Computed values

[r2SCAN+rVV10] CsNpSe2F in P2_1/m: absolute local spin moment on Np including SOC = 2.42 μB
[DFT-r2SCAN] TiCoIrZn in F-43m (remark: metallic, and in good metals electrons carry most of the heat): ratio of bulk modulus to shear modulus = 2.43, longitudinal sound velocity vL = 5.12 km s⁻¹, sound velocity vT (shear mode) = 2.64 km s⁻¹, average elastic wave velocity vm = 2.95 km s⁻¹, characteristic Debye temperature Θ = 371 K, minimum lattice thermal conductivity = 1.0 W/m·K
[r2SCAN + spin-orbit coupling] trirutile lithium hexafluorotitanate, holes in the valence band: (S²σ/τ)_max at T = 300 K = 6.4 ×10¹⁰ W/(m K² s), (S²σ/τ)_max at T = 600 K = 15 ×10¹⁰ W/(m K² s), (S²σ/τ)_max at T = 900 K = 18 ×10¹⁰ W/(m K² s)
[DFT-r2SCAN] Be4SbO7 in F-43m: volume per atom = 9.4 Å^3/atom
[G0W0@r2SCAN] SrLaH5 in I4_1md: calculated G0W0 band gap = 2.55 eV
[r2SCAN+rVV10] ZnMnCr4Te8 in F-43m: mean combined spin moment of each Mn atom and the polarization it induces = 5 μB, mean combined spin moment of each Cr atom and the polarization it induces = 3 μB
[DFT-r2SCAN] Cu3Au8Al2 in C2/m: interband ε2 at 3 eV = 11, interband ε2 at 5 eV = 5.0
[r2SCAN, harmonic] YNi4Zn8 in I4/mmm: maximum phonon energy ħω_max (r²SCAN) = 308 cm^-1, lowest wavenumber of the cell-doubling phonons calculated with r2SCAN (negative if imaginary) = 54 cm^-1, ω_upper/ω_lower of the lowest phonon gap (r2SCAN, 1 if none) = 1, volumetric heat capacity at 298 K in the harmonic approximation (r2SCAN) = 2.86 MJ/(m³·K)